Computed values

Within r²SCAN+rVV10 shifted to the HSE06 gap, Fr$_{2}$EuCl$_{4}$ (I4/mmm, No. 139) is found to have an index of refraction at 589 nm for light polarized perpendicular to the c-axis of 1.67 and a refractive index at 589 nm for light polarized along c of 1.65.